DFT results

SnGaY2 (P2_1/m)
functional: r²SCAN
field gradient Vzz (Ga): -5.74 ×10²¹ V/m²
field gradient's asymmetry (Ga): 0.28
quadrupole coupling size (Ga): 23.7 MHz
highest NQR line (Ga): 12.0 MHz
field gradient Vzz (Sn): -8.92 ×10²¹ V/m²
field gradient's asymmetry (Sn): 0.54

AlTa2 (P6_3/mmc)
functional: EAM (force field)
remark: without LO-TO splitting
highest zone-center phonon frequency: 280 cm⁻¹

Ti2Ca5N6 (P-1)
functional: r²SCAN
hole mass (at 12° from [1−1−1]): 2.2 m_e
hole mass (at 20° from the normal to the bc plane): 4.4 m_e
hole mass (at 18° from [01−1]): 8.5 m_e

Hg2Cd2Mg2S4TeSe (Cm), superlattice period 1 + 1
functional: PET-OMat-S (machine-learned potential)
formation energy: -0.65 eV per atom

In2Rh4Mg2B (I4/mmm)
functional: r²SCAN
bulk modulus: 142 GPa

AuAg2La6 (P-3m1)
functional: r²SCAN
volume: 30.5 Å³ per atom

InSbGeTe4 (R3m), +1% biaxial strain in the (0001) plane
functional: HSEsol+SOC
calculated smallest direct gap: 0.511 eV

Ag5Zn (P-62m)
functional: r²SCAN
remark: metallic, and in good metals electrons carry most of the heat
bulk over shear modulus: 3.82
longitudinal sound speed: 3.75 km/s
transverse sound speed: 1.65 km/s
mean sound speed: 1.86 km/s
Debye temperature: 217 K
minimum lattice thermal conductivity: 0.60 W/(m K)